Simulation summary

Crystal, Space group, Method, Result
cubic HfO2, Fm-3m, PBE, unit cell volume (12 atoms) 132.3 Å³
Mg5Zn3O8, R3m, PET-OMAD-S+D3(BJ) (machine-learned potential), unit cell volume (hexagonal axes) 445.5 Å³; number of formula units Z 3
rock-salt caesium chloride, #225, PBE, unit cell volume 354.2 Å³; number of atoms in the cell 8
tetragonal dichromium boride, #140, r²SCAN+rVV10, unit cell volume (12 atoms) 110.2 Å³
tetragonal Ru3Nb2Ca, #123, OFR2, unit cell volume (Z = 1) 101.8 Å³; volume per atom 16.96 Å³
trigonal ZnMg2O3, #164, r²SCAN, unit cell volume 56.61 Å³; number of formula units Z 1
BaTm2ZnO5, Pnma, r²SCAN+D3, unit cell volume 473.4 Å³; number of atoms in the cell 36
MgCd7O8, P3m1, SevenNet-0 (machine-learned potential), unit cell volume 263.0 Å³; number of formula units Z 1
ErBiO3, Ibca, HSE06, unit cell volume 1254 Å³; number of atoms in the cell 80; volume per atom 15.68 Å³
monoclinic AlInN2, #8, PET-OMat-S (machine-learned potential), unit cell volume 314.9 Å³; number of formula units Z 6; volume per atom 13.12 Å³
triclinic AuLa3S6, #2, PBEsol, unit cell volume (10 atoms) 248.0 Å³
tetragonal Zn2SnCdTe4, #82, PBEsol, unit cell volume (16 atoms) 530.2 Å³; volume per atom 33.14 Å³
trigonal ZnCuCeP2, #156, r²SCAN, unit cell volume (5 atoms) 94.40 Å³
ZrAlC2, P4/mmm, r²SCAN, unit cell volume (4 atoms) 46.77 Å³; volume per atom 11.69 Å³
ringwoodite (dimagnesium silicate), -, rigid-ion Morse (force field), unit cell volume (Z = 8) 542.0 Å³; volume per atom 9.679 Å³
orthorhombic AlNi2Ca2, #71, r²SCAN, unit cell volume (Z = 2) 196.5 Å³